First-principles data

## RbMn₈As₄Te₂ in I4/mmm, tetragonal
DFT-r2SCAN results
density: 5.05 g/cc
energy relative to competing phases: 63 meV/atom
E_coh: 3.35 eV/atom
Fermi-level density of states: 0.32 per eV per atom

## NbIrCo in P6₃/mmc, hexagonal, +2.4% uniaxial strain along [11-20]
DFT-PBEsol results
mean atomic volume: 13.8 Å³ per atom

## C₈H₆O₂N₂S₄ in P1̄, triclinic
r2SCAN+rVV10 results
V_zz(O): -14.3 ×10²¹ V/m²
O quadrupolar asymmetry parameter η_Q: 0.09
O quadrupolar coupling magnitude: 8.83 MHz
highest pure quadrupole resonance frequency of oxygen: 2.64 MHz
V_zz(N): -6.02 ×10²¹ V/m²
N quadrupolar asymmetry parameter η_Q: 0.12

## TaW₄MoC₆ in P3m1, trigonal, on the lattice of TaW4MoN6
r2SCAN-L results
DOS near E_F (about ±0.4 eV): 0.291 states/eV per atom

## (101) Rh₄Zn₂AlSn surface in P4/mmm, tetragonal, top layer half a plane of Zn, then 2 Rh
DFT-r2SCAN results
perpendicular relaxation of the outermost zinc atoms away from the slab's central plane: -0.14 Å

## La₁₀Mg₅Ga₂Ge₃O₂₉ in P1, triclinic
r2SCAN+U results
G: 86 GPa
elastic modulus (E): 217 GPa

## ordered Ga₀.₂₅Al₀.₇₅As₀.₅Sb₀.₅ in P4̄m2, tetragonal, on the lattice of GaAl3P2Sb2
DFT-HSE06 results
calculated min. direct gap: 1.487 eV

## Hf₄ZnC₂ in Cmcm, orthorhombic
DFT-r2SCAN results
orbital-resolved DOS at E_F for Hf 5d (eV⁻¹ per Hf atom): 0.55
orbital-resolved DOS at E_F for Zn 3d (eV⁻¹ per Zn atom): 0.026
orbital-resolved DOS at E_F for C 2p (eV⁻¹ per C atom): 0.092

## Sr₂Ni(SeO₃)₃ in P1̄, triclinic
DFT-HSE06 results
maximum magnitude of the atomic-sphere moment μ(Ni): 1.72 μ_B

## NbW6Mo in Cmmm
DFT-r2SCAN results
mean atomic volume: 16.1 Å³ per atom

## Fm-3m SnF3(110) on P42/mnm GeO2(110)
r2SCAN+rVV10 with HSE06 band edges results
band offset VBM(SnF₃) − VBM(GeO₂): 2.20 eV
band offset CBM(SnF₃) − CBM(GeO₂): 2.43 eV

## BaCa2Ag4 in Immm
DFT-r2SCAN results
V_zz(Ba): 0.91 ×10²¹ V/m²
Ba quadrupolar asymmetry parameter η_Q: 0.51
Ba quadrupolar coupling magnitude: 5.20 MHz
highest pure quadrupole resonance frequency of barium: 2.71 MHz
V_zz(Ca): -0.40 ×10²¹ V/m²
Ca quadrupolar asymmetry parameter η_Q: 0.07